Computed values

Task: estimate the PET-OMAD-S (machine-learned potential) result for CdB2GeO6 (space group R-3).
Answer: C44 48.24 GPa, Poisson's ratio (Voigt–Reuss–Hill average) 0.305, v$_L$ (polycrystal) 6.912 km s⁻¹, polycrystalline transverse sound velocity 3.661 km s⁻¹ and θ$_D$^el 571.1 K

Task: estimate the MACE-MPA-0 (machine-learned potential) result for CdO$_4$Zn$_3$ (space group #115).
Answer: C44 46.32 GPa, Poisson's ratio (Voigt–Reuss–Hill average) 0.371, v$_L$ (polycrystal) 5.239 km s⁻¹, polycrystalline transverse sound velocity 2.371 km s⁻¹ and θ$_D$^el 334.8 K

Q: What does PET-MAD-S 1.6 (machine-learned potential) give for Pb$_9$SiSn$_2$ (space group #156)?
A: The C44 is 11.33 GPa, the Poisson's ratio (Voigt–Reuss–Hill average) is 0.336, the v$_L$ (polycrystal) is 2.619 km s⁻¹, the polycrystalline transverse sound velocity is 1.303 km s⁻¹ and the θ$_D$^el is 129.0 K.

Q: What does SevenNet-0+D3(BJ) (machine-learned potential) give for WMoAsPBr2 (space group P3m1) (1 + 1 superlattice) (remark: doubtful: it relaxed to a cell whose proportions differ from the given one's by over 8%)?
A: The C44 is 4.04 GPa, the ω$_{max}$(Γ) of the simulation cell is 468.2 cm-1 and the Poisson's ratio (Voigt–Reuss–Hill average) is 0.379.

Task: estimate the PET-OMat-S (machine-learned potential) result for ScTiSi (space group P4/nmm).
Answer: C44 51.74 GPa and Poisson's ratio (Voigt–Reuss–Hill average) 0.280

Task: estimate the MACE-MPA-0 (machine-learned potential) result for AgCa$_2$NRh (space group #123).
Answer: C44 28.65 GPa, Poisson's ratio (Voigt–Reuss–Hill average) 0.292, v$_L$ (polycrystal) 4.666 km s⁻¹, polycrystalline transverse sound velocity 2.530 km s⁻¹ and θ$_D$^el 313.7 K

Q: What does PET-OMat-S (machine-learned potential) give for HfInTi (space group #129)?
A: The C44 is 6.99 GPa and the Poisson's ratio (Voigt–Reuss–Hill average) is 0.387.

Q: What does PET-OMat-S (machine-learned potential) give for AlCuIn$_4$Te$_8$ (space group #111)?
A: The C44 is 19.32 GPa, the Poisson's ratio (Voigt–Reuss–Hill average) is 0.256, the v$_L$ (polycrystal) is 2.788 km s⁻¹, the polycrystalline transverse sound velocity is 1.596 km s⁻¹ and the θ$_D$^el is 160.9 K.